Calculated properties

Ca1 Cu2 Sc1 Ta1 (I-4m2) by PET-MAD-S 1.6 (machine-learned potential) (remark: doubtful: it relaxed to a cell whose proportions differ from the given one's by over 8%) => volume of the unit cell (10 atoms) 200.3 Å³, volume per atom 20.03 Å³
Cu3 Ru1 (Fm-3m) by DFT (PBE) => volume of the unit cell 203.2 Å³, number of atoms in the cell 16
Sc2AlC2Cl (R3m) by r2SCAN+rVV10 => volume of the unit cell (hexagonal axes, 18 atoms) 257.8 Å³, volume per atom 14.32 Å³
N1 Pd2 Sr6 (P2_1/c) by DFT (r2SCAN) => volume of the unit cell (Z = 2) 585.7 Å³
Nb2O5 (Pmm2) by DFT (PBEsol) => volume of the unit cell 172.2 Å³, number of atoms in the cell 14
ordered RbKSe0.5S0.5 (Pmn2_1) by PET-OMat-S (machine-learned potential) => volume of the unit cell 426.5 Å³, number of atoms in the cell 12
Co1 Ni3 Sn6 Y1 (Cm) by DFT (r2SCAN) => volume of the unit cell 423.2 Å³, number of atoms in the cell 22
S1 Se1 Sn1 (R3m) by HSE06+D3 => volume of the unit cell (hexagonal axes) 212.4 Å³, number of atoms in the cell 9
Fe1 Nb1 O6 Pb2 (Fm-3m) by DFT (r2SCAN) (remark: not the ground state) => volume of the unit cell (40 atoms) 511.6 Å³
Cs1 Ge3 Ir4 (P4/mmm) by DFT (r2SCAN) => volume of the unit cell (Z = 1) 171.8 Å³, volume per atom 21.48 Å³
Cu1 Ni1 Sr2 (R3m) by DFT (PBEsol) => volume of the unit cell (hexagonal axes) 345.1 Å³, number of atoms in the cell 12
Au3 I5 (I4/m) by r2SCAN+D4 => volume of the unit cell (16 atoms) 565.8 Å³
Au1 Bi3 (P4/mmm) by PET-OMat-S (machine-learned potential) => volume of the unit cell 133.3 Å³, number of atoms in the cell 4, volume per atom 33.33 Å³
Ag2 Br1 Cl1 (R-3m) by PET-OMat-S (machine-learned potential) => volume of the unit cell (hexagonal axes) 281.2 Å³, number of formula units Z 3
CsCl-type ScCu by optB86b-vdW => volume of the unit cell (2 atoms) 33.64 Å³, volume per atom 16.82 Å³
BrF5 (Cmc21) by r2SCAN+D3(BJ) (remark: doubtful: two programs disagree under rev-vdW-DF2) => volume of the unit cell 343.2 Å³, number of formula units Z 4, volume per atom 14.30 Å³
O6 S1 Sr1 W1 (P3) by SevenNet-0 (machine-learned potential) => volume of the unit cell 136.4 Å³, number of atoms in the cell 9
WCu5 (Cmmm) by r2SCAN+SOC => volume of the unit cell (12 atoms) 147.7 Å³
RhSbS (P213) by DFT (r2SCAN) => volume of the unit cell 223.6 Å³, number of formula units Z 4, volume per atom 18.63 Å³
Tm2O3 (Ia-3) by hybrid DFT (HSE06) => volume of the unit cell (Z = 16) 1122 Å³
Cs2 F5 Pt1 (P4/mmm) by DFT (r2SCAN) => volume of the unit cell (Z = 1) 178.6 Å³, volume per atom 22.32 Å³
F14 Fe3 Na5 (P2_1/c) by r2SCAN+U => volume of the unit cell (Z = 2) 557.5 Å³, volume per atom 12.67 Å³
Cs3TaO4 (Imm2) by LAK => volume of the unit cell (16 atoms) 421.3 Å³
Gd1 In2 (P6/mmm) by MACE-MPA-0 (machine-learned potential) => volume of the unit cell (Z = 1) 78.80 Å³
CsNaCdS2 (I-4m2) by SevenNet-0 (machine-learned potential) => volume of the unit cell (10 atoms) 290.9 Å³
Ba1 La1 O6 Zr2 (Fm-3m) by DFT (LDA) => volume of the unit cell 560.2 Å³, number of atoms in the cell 40
Mg2 O3 Pd1 (Immm) by SevenNet-0 (machine-learned potential) => volume of the unit cell (12 atoms) 125.3 Å³
Mg1 Pb1 S1 Se1 (R3m) by DFT (PBEsol) => volume of the unit cell (hexagonal axes, 12 atoms) 274.8 Å³
Sc3Te4 (R-3m) by r2SCAN+rVV10 => volume of the unit cell (hexagonal axes, 21 atoms) 598.5 Å³
Cu1 Ni2 Sn1 (I4/mmm) by DFT (r2SCAN) => volume of the unit cell 103.4 Å³, number of formula units Z 2
Cd4ZnS4Se (R3m) by DFT (LDA) => volume of the unit cell (hexagonal axes) 715.6 Å³, number of formula units Z 3, volume per atom 23.85 Å³
Mo1 S6 Sn2 (R-3) by r2SCAN+rVV10 => volume of the unit cell (hexagonal axes, 27 atoms) 590.1 Å³